Within DFT (r2SCAN), the AsGaHgTe (11-20) surface in P3m1 is found to have a surface energy γ of 0.15 J m⁻². Within DFT (r2SCAN), the CSi7 (100) surface in P-43m is found to have a surface energy γ of 1.34 J m⁻². The (010) surface of PtSn2 in P21/c (6.6 Å film) was studied in PET-OMat-S (machine-learned potential), where its surface energy γ equals 0.63 J m⁻². the BrINa4Sb2Sn2 (10-14) surface in R3m was studied in r2SCAN+rVV10 (remark: may be polar), where its surface energy γ equals 0.47 J m⁻². the Fe4Mn (010) surface in Fmmm (3.9 Å film) was studied in DFT (PBEsol) (remark: doubtful), where its surface energy γ equals 2.84 J m⁻². the Ge2Ni3Sr (0001) surface in P6_3/mmc (top layer half a layer of Sr, then Ge) was studied in DFT (r2SCAN), where its surface energy γ equals 1.19 J m⁻². the GeSi2Sn (100) surface in I2_12_12_1 was studied in DFT (r2SCAN), where its surface energy γ equals 1.07 J m⁻². Within DFT (r2SCAN), the Al3AuNi4 (113) surface in P4/mmm (no spin) (remark: perhaps lowered by a distortion) is found to have a surface energy γ of 1.82 J m⁻².